Computed values

Within r²SCAN, the V-Ni-Pt compound VNi4Pt3 [I4/mmm] is found to have a volume per atom of 12.6 Å^3/atom.

Within HISS, HfCr3C2N2 [C2/m] is found to have a volume per atom of 9.1 Å^3/atom.

PbInNpCl6 [P-31c] was studied in r2SCAN+U, where its volume per atom equals 34.7 Å^3/atom.

Ga2AlN3 [P3m1] (+1% biaxial strain in the (0001) plane) was studied in r²SCAN, where its volume per atom equals 11.3 Å^3/atom.

DyHCl2 [P63/mmc] was studied in r2SCAN+rVV10, where its volume per atom equals 19.3 Å^3/atom.

Within r²SCAN, NpPtPH [P3m1] is found to have a volume per atom of 15.2 Å^3/atom.

Ba2Sb2O7 [Imma] was studied in r²SCAN, where its volume per atom equals 14.8 Å^3/atom.

the titanium manganese rhodium germanide TiMnRhGe [F-43m] was studied in vdW-DF3-opt2, where its volume per atom equals 13.0 Å^3/atom.